{"formula": "AgPtTeO6", "sg": "C2/c", "xc": "DFT-r2SCAN", "Ag-site Vzz [×10²¹ V/m²]": -11.5, "silver electric field gradient (EFG) asymmetry parameter": 0.28, "Te-site Vzz [×10²¹ V/m²]": 8.36, "tellurium electric field gradient (EFG) asymmetry parameter": 0.55}
{"formula": "CaMg4", "sg": "I4/m", "xc": "DFT-r2SCAN", "Ca-site Vzz [×10²¹ V/m²]": -0.91, "calcium electric field gradient (EFG) asymmetry parameter": 0.00, "magnitude of e²qQ/h at the Ca site [MHz]": 0.895, "highest ν_NQR(Ca) [MHz]": 0.192, "Mg-site Vzz [×10²¹ V/m²]": 0.19, "magnesium electric field gradient (EFG) asymmetry parameter": 0.80}
{"formula": "W3Fe", "sg": "Cmmm", "xc": "DFT-r2SCAN", "Fe-site Vzz [×10²¹ V/m²]": -2.76, "iron electric field gradient (EFG) asymmetry parameter": 0.26}
{"formula": "V5Mo4Mn", "sg": "P4/mmm", "xc": "DFT-r2SCAN", "Mn-site Vzz [×10²¹ V/m²]": -2.64, "manganese electric field gradient (EFG) asymmetry parameter": 0.00, "magnitude of e²qQ/h at the Mn site [MHz]": 21.1, "highest ν_NQR(Mn) [MHz]": 6.33}
{"formula": "ScMnCoB2", "sg": "I-4m2", "xc": "DFT-r2SCAN", "Sc-site Vzz [×10²¹ V/m²]": -2.71, "scandium electric field gradient (EFG) asymmetry parameter": 0.00, "magnitude of e²qQ/h at the Sc site [MHz]": 14.4, "highest ν_NQR(Sc) [MHz]": 3.09, "Mn-site Vzz [×10²¹ V/m²]": 1.04, "manganese electric field gradient (EFG) asymmetry parameter": 0.00}
{"formula": "UTc2Cu", "sg": "P4/mmm", "xc": "DFT-r2SCAN", "Tc-site Vzz [×10²¹ V/m²]": -12.7, "technetium electric field gradient (EFG) asymmetry parameter": 0.29, "magnitude of e²qQ/h at the Tc site [MHz]": 39.5, "highest ν_NQR(Tc) [MHz]": 6.54, "Cu-site Vzz [×10²¹ V/m²]": -1.77, "copper electric field gradient (EFG) asymmetry parameter": 0.00}
{"formula": "ScMg3Pd6", "sg": "P21/m", "xc": "DFT-r2SCAN", "Sc-site Vzz [×10²¹ V/m²]": -0.92, "scandium electric field gradient (EFG) asymmetry parameter": 0.71, "magnitude of e²qQ/h at the Sc site [MHz]": 4.87, "highest ν_NQR(Sc) [MHz]": 0.987}
{"formula": "strontium gallium tantalate (Sr2GaTaO6)", "sg": "I4/m", "xc": "DFT-r2SCAN", "Sr-site Vzz [×10²¹ V/m²]": -2.20, "strontium electric field gradient (EFG) asymmetry parameter": 0.00, "magnitude of e²qQ/h at the Sr site [MHz]": 16.2, "highest ν_NQR(Sr) [MHz]": 2.70, "Ga-site Vzz [×10²¹ V/m²]": 0.37, "gallium electric field gradient (EFG) asymmetry parameter": 0.00}